With r²SCAN+rVV10, we obtain for H2BOF3·H2O (P21/c) a mean Bader effective charge Q$_B$ of H of 0.67 e, a mean Bader effective charge Q$_B$ of B of 2.50 e, a mean Bader effective charge Q$_B$ of O of -1.30 e and a mean Bader effective charge Q$_B$ of F of -0.86 e.

With r2SCAN, we obtain for Zr3Rh2Cu (P4/mmm) a mean Bader effective charge Q$_B$ of Zr of 1.49 e, a mean Bader effective charge Q$_B$ of Rh of -1.62 e and a mean Bader effective charge Q$_B$ of Cu of -1.22 e.

With r2SCAN, we obtain for trigonal YPt$_3$In (P$\bar{3}$1c, trigonal) an enthalpy of formation of -0.81 eV atom⁻¹.

Calculations on hexagonal HfV$_2$B$_6$ (P6/mmm, hexagonal) with r2SCAN yield a K$_0$ of 273 GPa.

Calculations on LaRu2Zn3 (P6/mmm) with r2SCAN yield an EFG tensor eigenvalue V$_{zz}$ for La of 13.1 ×10²¹ V/m², a η$_Q$(La) of 0.00, a La quadrupolar coupling constant C$_Q$ (absolute value) of 65.2 MHz, a highest-frequency La NQR line of 14.0 MHz, an EFG tensor eigenvalue V$_{zz}$ for Ru of -5.37 ×10²¹ V/m² and a η$_Q$(Ru) of 0.00.

With r2SCAN, we obtain for tetragonal Rb$_2$CaCl$_2$I$_2$ (I4/mmm, tetragonal) ((001) plane strained biaxially by +2%, remaining dimensions unchanged) a strain energy of 4.652 meV atom⁻¹ and an average in-plane stress (σ$_{xx}$ + σ$_{yy}$)/2 (tensile > 0) of 0.916 GPa.

With HSE06, we obtain for monoclinic BaWS$_4$ (P2$_1$/c, monoclinic) a calculated band-gap energy of 2.56 eV.

Calculations on orthorhombic ordered Zr$_{0.5}$Ti$_{0.25}$Hf$_{0.25}$O$_2$ (C222, orthorhombic) with optB86b-vdW (remark: doubtful: it includes the strain energy of another functional's geometry) yield an enthalpy of formation of -3.56 eV atom⁻¹.